Simulation summary

SnIn2CdAs4 (I-42m) was studied in r²SCAN+rVV10, where its rms vibrational amplitude of cadmium along a single axis at T = 298 K equals 0.130 Å, its rms vibrational amplitude of indium along a single axis at T = 298 K equals 0.114 Å, its rms vibrational amplitude of tin along a single axis at T = 298 K equals 0.103 Å and its rms vibrational amplitude of arsenic along a single axis at T = 298 K equals 0.105 Å. NbMnO4 (Pm) was studied in r²SCAN+U, where its E_above_hull equals 70 meV/atom and its crystal density equals 4.98 g cm⁻³. Experimentally, NbMnO4 (rutile, P42/mnm) has a density of 5.02 g/cm³ (293 K, pycnometry). Within DFT-r2SCAN, InMgY2 (P4/mmm) is found to have a shortest Y–In distance of 3.27 Å and a shortest Y–Mg distance of 3.27 Å. UNa2S3 (C2/m) was studied in DFT-r2SCAN, where its bulk-to-shear modulus ratio equals 1.62, its speed of sound (longitudinal) equals 4.04 km s⁻¹, its transverse elastic wave velocity v_t equals 2.35 km s⁻¹, its Debye velocity equals 2.61 km s⁻¹, its θ_D equals 272 K and its minimum lattice thermal conductivity κ_min equals 0.60 W/m-K.